DFT results

## rock-salt NbC in Fm-3m
PBEsol results
volume of the unit cell (8 atoms): 88.00 Å³

## MgPd14Ga in P4/mmm, tetragonal
r2SCAN results
volume of the unit cell: 238.1 Å³
number of formula units Z: 1

## As3Te2 in R-3m, rhombohedral
optB86b-vdW results
volume of the unit cell (hexagonal axes, Z = 3): 366.9 Å³
volume per atom: 24.46 Å³

## GaSe in C2/m
LDA results
volume of the unit cell (8 atoms): 188.8 Å³
volume per atom: 23.60 Å³

## Sr2PtCd3Ga4 in P-4m2, tetragonal
r2SCAN results
volume of the unit cell (10 atoms): 227.8 Å³
volume per atom: 22.78 Å³

## β-HfB2O5
B3LYP results
volume of the unit cell: 277.1 Å³
number of formula units Z: 4

## TiPt in Pnma
PET-OMAD-S (machine-learned potential) results
volume of the unit cell (Z = 4): 121.3 Å³

## VGa in Cmcm, orthorhombic
PBEsol results
volume of the unit cell: 109.7 Å³
number of formula units Z: 4

## Nb2Ru in I4/mmm, tetragonal
HSE06 results
volume of the unit cell (Z = 2): 97.73 Å³
volume per atom: 16.29 Å³

## VMoP2 in P63/mmc, hexagonal
PET-OMat-S (machine-learned potential) results
volume of the unit cell: 111.1 Å³
number of formula units Z: 2

## rutile GeO2 in P42/mnm
PBE results
volume of the unit cell: 58.62 Å³
number of atoms in the cell: 6

## barium hexafluororhodate(IV) (BaRhF6) in R-3m, rhombohedral
r2SCAN results
volume of the unit cell (hexagonal axes): 345.8 Å³
number of formula units Z: 3

## Mg3Cu13 in P4mm, tetragonal
r2SCAN results
volume of the unit cell (Z = 1): 200.5 Å³
volume per atom: 12.53 Å³

## SnSi7 in Cm, monoclinic
PBEsol results
volume of the unit cell: 345.1 Å³
number of formula units Z: 2

## defect chalcopyrite zinc indium selenide
PET-MAD-S 1.6+D3(BJ) (machine-learned potential) results
volume of the unit cell (14 atoms): 374.4 Å³

## aluminum (Al) in I4/mmm, tetragonal
r2SCAN results
volume of the unit cell: 31.80 Å³
number of atoms in the cell: 2